With r²SCAN, we obtain for Sn migration by the interstitial mechanism in SiO2 [P3221] (α-quartz, charge +2) (remark: The lowest form's or the saddle's largest moves, in the smaller cell and then in HSE06, add up to over 0.8 Å, so HSE06's value is less sure) an energy barrier for migration along [0 0 1] of 0.21 eV and a 3D migration energy Em (upper bound) of 1.69 eV.